First-principles data

r2SCAN+rVV10 run on C16H11MnN4O3 (P-1) finished: CBM effective mass = 12.00 m_0
r2SCAN+U+rVV10 run on FeAuBr4 (P-42c) finished: CBM effective mass = 8.20 m_0
r²SCAN run on LiAc3Ti2O9 (P-3m1) finished: CBM effective mass = 1.50 m_0
PBEsol+D3(BJ) run on BeZn4STe4 (I-4) finished: CBM effective mass = 0.12 m_0
r²SCAN run on RaTiTeO6 (P-31c) finished: CBM effective mass = 1.10 m_0
r2SCAN+rVV10 run on Tl2CdSnS4 (I-42m) finished: CBM effective mass = 0.47 m_0
r²SCAN run on Al2AsSb (P-4m2) finished: CBM effective mass = 0.18 m_0
r2SCAN+U+rVV10 run on K3AgMnCl6 (R-3c) finished: CBM effective mass = 0.49 m_0
r2SCAN+rVV10 run on C7H16N2O4 (P21) finished: CBM effective mass = 4.60 m_0
r2SCAN+U run on MnCO3 (P2/c) finished: CBM effective mass = 1.50 m_0
r2SCAN+U run on CsNiInF6 (Imma) finished: CBM effective mass = 0.61 m_0
SCAN+rVV10 run on TlAuI2 (C2/m) finished: CBM effective mass = 0.42 m_0
r2SCAN+U run on NiIrF6 (P-31c) finished: CBM effective mass = 15.00 m_0
rev-vdW-DF2 run on Li3AgI4 (Amm2) finished: CBM effective mass = 0.28 m_0
r2SCAN+D3(BJ) run on Rb2KNa3F6 (C2) finished: CBM effective mass = 0.55 m_0
r²SCAN run on NaCa2AtO6 (P21/c) finished: CBM effective mass = 0.98 m_0
r2SCAN+rVV10 run on Cs3LaAc2S6 (C2/m) finished: CBM effective mass = 0.56 m_0
r2SCAN+rVV10 run on NaLiTl2I4 (P2/m) finished: CBM effective mass = 0.43 m_0
r2SCAN+D3(BJ) run on Zr2SnPtS8 (P3m1) finished: CBM effective mass = 0.63 m_0
r2SCAN+rVV10 run on Zn2P2S6 (P-1) finished: CBM effective mass = 0.87 m_0
r2SCAN+rVV10 run on NaCa2PuBr8 (P2/m) finished: CBM effective mass = 28.00 m_0
TASK run on chalcopyrite CdSiAs2 (I-42d), -2.25% biaxial strain in the (100) plane finished: CBM effective mass = 0.25 m_0
M11-L run on B4P2AsSb (Amm2) finished: CBM effective mass = 0.34 m_0
r2SCAN+rVV10 run on In(NO3)3·5H2O (C2/c) finished: CBM effective mass = 17.00 m_0
r²SCAN run on Ac3O4Br (Cmcm) finished: CBM effective mass = 0.38 m_0
PBEsol run on Cs4TiO4 (C2/m) (remark: doubtful) finished: CBM effective mass = 1.90 m_0
r2SCAN+U run on Y3FeO6 (Cmc21) finished: CBM effective mass = 12.00 m_0
HSE06+D3 run on P2O5 (P63/mmc) finished: CBM effective mass = 0.58 m_0
r²SCAN run on CuMgGe2O6 (C2/c) finished: CBM effective mass = 6.80 m_0
r2SCAN+rVV10 run on InB3N4 (Cm) finished: CBM effective mass = 0.36 m_0
r2SCAN+rVV10 run on KBiHgBr6 (P312) finished: CBM effective mass = 0.71 m_0
r2SCAN+rVV10 run on PbIn2SnCl6 (R3) finished: CBM effective mass = 1.00 m_0